crystal & space group & functional & remark & result \\
\hline
CuIr₄B₂ & C2/m & r2SCAN & - & cell volume V 167.4 Å³; number of atoms in the cell 14 \\
Pd$_{3}$CuIn$_{2}$ & P4/mmm & PET-MAD-S 1.6 (machine-learned potential) & - & cell volume V (Z = 1) 96.45 Å³ \\
K$_{5}$NCl$_{2}$ & R-3m & PET-MAD-S 1.6 (machine-learned potential) & - & volume of the conventional unit cell (hexagonal axes) 731.8 Å³; number of formula units Z 3 \\
CsMoO$_{3}$ & Pm-3m & PBEsol & - & unit cell volume (5 atoms) 65.39 Å³ \\
BaCdMgTeO6 & F-43m & PBE & - & volume of the conventional unit cell (Z = 4) 521.2 Å³ \\
Ag$_{2}$HgSnS$_{2}$Se$_{2}$ & Fmm2 & PBEsol & - & volume of the conventional unit cell 817.7 Å³; number of atoms in the cell 32 \\
rhombohedral tungsten disulfide & - & GFN1-xTB (tight binding) & doubtful: it relaxed to a cell whose proportions differ from the given one's by over 8% & cell volume (hexagonal axes) 152.5 Å³; number of atoms in the cell 9; volume per atom 16.95 Å³ \\
BiAs3 & R-3m & r2SCAN+rVV10 & - & unit-cell volume (hexagonal axes, 24 atoms) 629.5 Å³; volume per atom 26.23 Å³ \\
MgGeP2O8 & C2/m & PBEsol & - & cell volume V 252.6 Å³; number of atoms in the cell 24 \\
Ta$_{3}$Nb$_{4}$VN$_{8}$ & Cm & SevenNet-l3i5 (machine-learned potential) & - & volume of the unit cell 346.8 Å³; number of formula units Z 2 \\
Mg$_{4}$AlSn & P4/mmm & r2SCAN+SOC & - & unit cell volume (Z = 1) 150.0 Å³ \\
ScGaN$_{2}$ & C2/m & PBEsol & - & cell volume V 165.7 Å³; number of formula units Z 4; volume per atom 10.35 Å³ \\
HgZnTe$_{2}$ & R3m & Stillinger-Weber (force field) & - & volume of the unit cell (hexagonal axes) 370.6 Å³; number of formula units Z 3 \\
ordered Cs$_{2}$Se$_{0.5}$Te$_{0.5}$ & P4/mmm & r2SCAN & - & unit cell volume (6 atoms) 330.2 Å³; volume per atom 55.04 Å³ \\
LiTeO$_{2}$Br & P2$_{1}$/m & r2SCAN+rVV10 & - & unit cell volume (Z = 2) 170.6 Å³ \\
Sc$_{2}$GaAl$_{2}$N$_{5}$ & R3m & r2SCAN+D3(BJ) & - & unit cell volume (hexagonal axes, 30 atoms) 288.6 Å³ \\